DFT results

[r²SCAN+rVV10] Tl2PdI4 [P4/mmm]: unit cell volume (7 atoms) = 276.7 Å³, volume per atom = 39.53 Å³
[MACE-MPA-0 (machine-learned potential)] LiNbO3 [C2/c]: unit-cell volume = 504.2 Å³, number of formula units Z = 8, volume per atom = 12.60 Å³
[HSE06] Rb2CuRhF6 [Fm-3m]: unit cell volume = 604.0 Å³, number of atoms in the cell = 40
[MACE-MPA-0 (machine-learned potential)] Ta2Ni [P4/nmm]: conventional cell volume (Z = 2) = 94.37 Å³, volume per atom = 15.73 Å³
[PET-OMat-S (machine-learned potential)] RhPt4Al5 [P4/mmm]: unit cell volume (10 atoms) = 145.1 Å³, volume per atom = 14.51 Å³
[r2SCAN] La11Ir4In9 [Cmmm]: unit-cell volume (Z = 2) = 1340 Å³
[r2SCAN] CsNdO2 [P63/mmc]: unit cell volume = 162.1 Å³, number of formula units Z = 2, volume per atom = 20.26 Å³
[PBE] zinc blende gallium nitride [F-43m]: unit cell volume = 94.14 Å³, number of formula units Z = 4
[LDA] NbRu2Ti [Fm-3m]: conventional cell volume = 231.3 Å³, number of atoms in the cell = 16, volume per atom = 14.46 Å³
[HISS+SOC] RuPt3 [Pm-3m]: unit cell volume (4 atoms) = 58.11 Å³
[PET-OMat-S (machine-learned potential)] Mg2GeSiN4 [I-4]: volume of the unit cell = 182.9 Å³, number of formula units Z = 2
[r²SCAN+rVV10] CsRb4Li4Mg6H7F14 [Cmmm]: conventional cell volume = 874.1 Å³, number of formula units Z = 2
[r2SCAN] Hf2ZrN2 [R-3m]: unit-cell volume (hexagonal axes, 15 atoms) = 211.1 Å³
[r2SCAN] BaAg7FeV7F48 [C2/m]: unit cell volume = 1882 Å³, number of atoms in the cell = 128
[r²SCAN+U] CoF3 [C2/c]: unit-cell volume (16 atoms) = 192.0 Å³
[r2SCAN] ceria (CeO2) [Fm-3m]: conventional cell volume = 160.8 Å³, number of atoms in the cell = 12
[r2SCAN] YInSnBr6 [P312]: unit-cell volume = 339.1 Å³, number of atoms in the cell = 9
[r2SCAN] rock-salt LuBi [Fm-3m]: volume of the conventional unit cell = 238.6 Å³, number of formula units Z = 4
[r2SCAN] Rb2LiIrH6 [P-3m1]: cell volume = 152.1 Å³, number of atoms in the cell = 10
[r2SCAN] Sr2MgBi2 [Cmc21]: conventional cell volume (Z = 4) = 719.2 Å³, volume per atom = 35.96 Å³
[LDA] D022 tantalum trialuminide: volume of the conventional unit cell (Z = 2) = 122.3 Å³
[r2SCAN] TiRu [P4/nmm]: unit cell volume = 60.08 Å³, number of formula units Z = 2
[MACE-MPA-0 (machine-learned potential)] Sc5SnBi4 [I4/m]: unit-cell volume = 538.8 Å³, number of formula units Z = 2
[SevenNet-l3i5 (machine-learned potential)] KAg2SbTe4 [I-42m]: unit cell volume (16 atoms) = 589.0 Å³